DFT results

Task: estimate the r2SCAN result for ZrRh2Pt (P4/mmm).
Answer: energy above hull 0.0 meV/atom, cohesive energy 6.47 eV/atom, states at Fermi level 0.62 per eV per atom, unenhanced Sommerfeld coefficient 5.84 mJ/(mol K²), density 13.2 g/cm³ and formation energy with spin-orbit coupling -0.906 eV/atom

Q: What does r2SCAN give for CrFe5Co6 (Immm)?
A: The energy above hull is 39 meV/atom, the cohesive energy is 4.74 eV/atom, the states at Fermi level is 0.30 per eV per atom, the unenhanced Sommerfeld coefficient is 8.5 mJ/(mol K²) and the density is 8.25 g/cm³.

Q: What does r2SCAN give for HfTi3N (Pmn2_1)?
A: The energy above hull is 53 meV/atom, the cohesive energy is 5.88 eV/atom, the states at Fermi level is 0.59 per eV per atom, the unenhanced Sommerfeld coefficient is 6.95 mJ/(mol K²), the density is 7.18 g/cm³ and the formation energy with spin-orbit coupling is -0.842 eV/atom.

Experimentally, P (white (cubic), I-43m) has a density of 1.83 g/cm³. Experimentally, P (yellow, I-43m) has a cohesive energy of 75.5 kcal/mol (enthalpy of atomisation at 298 K).
Task: estimate the r2SCAN+rVV10 result for A7 P (R-3m).
Answer: energy above hull 59 meV/atom, cohesive energy 3.49 eV/atom, states at Fermi level 0.13 per eV per atom, unenhanced Sommerfeld coefficient 0.30 mJ/(mol K²) and density 3.26 g/cm³

Q: What does r2SCAN+rVV10 give for BaIn2Bi (Cmcm)?
A: The energy above hull is 50 meV/atom, the cohesive energy is 3.10 eV/atom, the states at Fermi level is 0.39 per eV per atom, the unenhanced Sommerfeld coefficient is 3.64 mJ/(mol K²), the density is 7.06 g/cm³ and the formation energy with spin-orbit coupling is -0.586 eV/atom.

Q: What does r2SCAN give for V3Te2Se2 (C2/m)?
A: The energy above hull is 13 meV/atom, the cohesive energy is 4.20 eV/atom, the states at Fermi level is 0.13 per eV per atom, the unenhanced Sommerfeld coefficient is 2.10 mJ/(mol K²), the density is 6.07 g/cm³ and the formation energy with spin-orbit coupling is -0.819 eV/atom.

Q: What does r2SCAN give for V12Ga3Sb (Pmmm)?
A: The energy above hull is 41 meV/atom, the cohesive energy is 4.43 eV/atom, the states at Fermi level is 0.97 per eV per atom, the unenhanced Sommerfeld coefficient is 36.6 mJ/(mol K²), the density is 6.98 g/cm³ and the formation energy with spin-orbit coupling is -0.236 eV/atom.

Q: What does r2SCAN give for Ni6RhCu (Fmmm)?
A: The energy above hull is 29 meV/atom, the cohesive energy is 4.63 eV/atom, the states at Fermi level is 1.07 per eV per atom, the unenhanced Sommerfeld coefficient is 20.08 mJ/(mol K²) and the density is 9.67 g/cm³.

Task: estimate the r2SCAN result for ScNiGe2 (R-3m).
Answer: energy above hull 72 meV/atom, cohesive energy 4.68 eV/atom, states at Fermi level 0.36 per eV per atom, unenhanced Sommerfeld coefficient 3.36 mJ/(mol K²) and density 6.43 g/cm³

Q: What does r2SCAN give for Fe6Ni2Pt (C2/m)?
A: The energy above hull is 52 meV/atom, the cohesive energy is 4.87 eV/atom, the states at Fermi level is 0.63 per eV per atom, the unenhanced Sommerfeld coefficient is 13.41 mJ/(mol K²), the density is 9.88 g/cm³ and the formation energy with spin-orbit coupling is -0.094 eV/atom.

Q: What does r2SCAN give for Sr3Au2Sn (P4/mmm)?
A: The energy above hull is 68 meV/atom, the cohesive energy is 3.33 eV/atom, the states at Fermi level is 0.53 per eV per atom, the unenhanced Sommerfeld coefficient is 7.50 mJ/(mol K²), the density is 7.32 g/cm³ and the formation energy with spin-orbit coupling is -0.736 eV/atom.

Task: estimate the r2SCAN result for BaCuAs2 (Fmm2).
Answer: energy above hull 62 meV/atom, cohesive energy 3.62 eV/atom, states at Fermi level 0.68 per eV per atom, unenhanced Sommerfeld coefficient 6.40 mJ/(mol K²) and density 5.98 g/cm³